First-principles data

## K3Ac2NpS6 (space group C2/m)
r2SCAN+rVV10 results
magnetic moment: 0.00 μB/formula unit

## Cs<sub>4</sub>Cu<sub>2</sub>Fe<sub>4</sub>O<sub>9</sub> (space group P-1)
r2SCAN+rVV10 results
magnetic moment: 0.00 μB per formula unit

## NaP (space group P2<sub>1</sub>2<sub>1</sub>2<sub>1</sub>)
hybrid DFT (HSE06) results
total magnetic moment per formula unit: 0.00 μB

## SrCaMgGeSiO<sub>7</sub> (space group P2<sub>1</sub>)
r2SCAN+rVV10 results
magnetic moment: 0.00 μB per formula unit